crystal; space group; method; computed bandgap energy [eV]
Sr2SiTe2Se2; P21/m; DFT-HSE06; 1.68
Ba8AuSb5; I-4; r²SCAN+rVV10; 0.91
CaY6Co7C7; P42/mmc; DFT-r2SCAN; 0.00
K3FeAs2O6; P-3m1; DFT-HSE06; 2.59